Calculated properties

Within r²SCAN+DMFT at 600 K with a fixed double counting, paramagnetic, CInTi2 MAX phase is found to have a band gap of the paramagnetic state from DMFT of 0.0 eV, a mass enhancement m*/m from DFT+DMFT of 1.13, a Sommerfeld constant per formula unit calculated within DMFT of 3.0 mJ/(mol K²), a DMFT instantaneous local magnetic moment of 1.539 μ_B and a DMFT local moment m_loc on long timescales of 0.06 μ_B. In experiments on CInTi2 (P63/mmc), the band gap is 0 eV (a metal, no gap).
Ru2CrGa (Fm-3m) (double counting: fixed, kelvin: 600) was studied in PBEsol+DMFT at 600 K with a fixed double counting, paramagnetic, where its band gap of the paramagnetic state from DMFT equals 0.0 eV, its mass enhancement m*/m from DFT+DMFT equals 2.40, its Sommerfeld constant per formula unit calculated within DMFT equals 19.7 mJ/(mol K²), its DMFT local moment m_loc on long timescales equals 1.50 μ_B and its DMFT instantaneous local magnetic moment equals 2.38 μ_B.
CoMo6Te6 (C2/m, #12) (double counting: fixed, bands: r2scan, kelvin: 600) was studied in r²SCAN+DMFT at 600 K with a fixed double counting, paramagnetic, where its band gap of the paramagnetic state from DMFT equals 0.0 eV, its largest long-lived local moment along one axis in paramagnetic DMFT equals 1.75 μ_B and its maximum root-mean-square z component of the instantaneous local moment in DMFT equals 1.87 μ_B.
Within r²SCAN+DMFT at 600 K with J = 0.73 eV and a fixed double counting, paramagnetic, Sc2Mn3Si (P63/mmc) (j: 0.73, double counting: fixed, bands: r2scan, kelvin: 600) is found to have a band gap of the paramagnetic state from DMFT of 0.0 eV, a largest long-lived local moment along one axis in paramagnetic DMFT of 0.85 μ_B and a maximum root-mean-square z component of the instantaneous local moment in DMFT of 2.25 μ_B.
Within r²SCAN+DMFT at 600 K with a fixed double counting, paramagnetic, Fe (I-43m, #217) (double counting: fixed, bands: r2scan, kelvin: 600) is found to have a band gap of the paramagnetic state from DMFT of 0.0 eV, a largest long-lived local moment along one axis in paramagnetic DMFT of 2.33 μ_B and a maximum root-mean-square z component of the instantaneous local moment in DMFT of 2.68 μ_B. Measurements on Fe (Im-3m) find a band gap of 0 eV (a metal, no gap).
Within PBEsol+DMFT at 600 K with a fixed double counting, paramagnetic, Co3Cu2Pr (P6/mmm, #191) (double counting: fixed, kelvin: 600) (remark: 4f levels left out; 4f moments left out) is found to have a band gap of the paramagnetic state from DMFT of 0.0 eV, a mass enhancement m*/m from DFT+DMFT of 2.70, a Sommerfeld constant per formula unit calculated within DMFT of 110.5 mJ/(mol K²), a largest long-lived local moment along one axis in paramagnetic DMFT of 0.90 μ_B and a maximum root-mean-square z component of the instantaneous local moment in DMFT of 1.61 μ_B.
Within PBEsol+DMFT at 600 K with J = 0.55 eV and a fixed double counting, paramagnetic, Cr3GeC (Cmcm) (j: 0.55, double counting: fixed, bands: pbesol, kelvin: 600) is found to have a band gap of the paramagnetic state from DMFT of 0.0 eV, a mass enhancement m*/m from DFT+DMFT of 1.59, a Sommerfeld constant per formula unit calculated within DMFT of 24.8 mJ/(mol K²), a largest long-lived local moment along one axis in paramagnetic DMFT of 0.72 μ_B and a maximum root-mean-square z component of the instantaneous local moment in DMFT of 2.04 μ_B.
Within PBEsol+DMFT at 600 K with a fixed double counting, paramagnetic, Fe4CoNiPd2Al8 (I4/mmm) (double counting: fixed, bands: pbesol, kelvin: 600) is found to have a band gap of the paramagnetic state from DMFT of 0.0 eV, a mass enhancement m*/m from DFT+DMFT of 2.14, a Sommerfeld constant per formula unit calculated within DMFT of 46.6 mJ/(mol K²), a largest long-lived local moment along one axis in paramagnetic DMFT of 1.01 μ_B and a maximum root-mean-square z component of the instantaneous local moment in DMFT of 1.90 μ_B.
Al2CuFe2 (I4/mmm, #139) (j: 0.6, double counting: fixed, bands: pbesol, kelvin: 600) was studied in PBEsol+DMFT at 600 K with J = 0.6 eV and a fixed double counting, paramagnetic, where its band gap of the paramagnetic state from DMFT equals 0.0 eV, its mass enhancement m*/m from DFT+DMFT equals 2.36, its Sommerfeld constant per formula unit calculated within DMFT equals 57.0 mJ/(mol K²), its largest long-lived local moment along one axis in paramagnetic DMFT equals 1.02 μ_B and its maximum root-mean-square z component of the instantaneous local moment in DMFT equals 1.91 μ_B.
CdHgMn2 (P4/mmm, #123) (double counting: following, bands: r2scan, kelvin: 600) was studied in r²SCAN+DMFT at 600 K, paramagnetic, where its band gap of the paramagnetic state from DMFT equals 0.0 eV, its largest long-lived local moment along one axis in paramagnetic DMFT equals 3.80 μ_B and its maximum root-mean-square z component of the instantaneous local moment in DMFT equals 3.90 μ_B.
Within r²SCAN+DMFT at 600 K with a fixed double counting, paramagnetic, Fe7Nb4Si (P-3m1, #164) (double counting: fixed, bands: r2scan, kelvin: 600) is found to have a band gap of the paramagnetic state from DMFT of 0.0 eV, a largest long-lived local moment along one axis in paramagnetic DMFT of 0.75 μ_B and a maximum root-mean-square z component of the instantaneous local moment in DMFT of 1.92 μ_B.
Co3Cu5 (R-3m, #166) was studied in r²SCAN+DMFT at 600 K with a fixed double counting, paramagnetic, where its band gap of the paramagnetic state from DMFT equals 0.0 eV, its maximum root-mean-square z component of the instantaneous local moment in DMFT equals 1.55 μ_B and its largest long-lived local moment along one axis in paramagnetic DMFT equals 0.62 μ_B.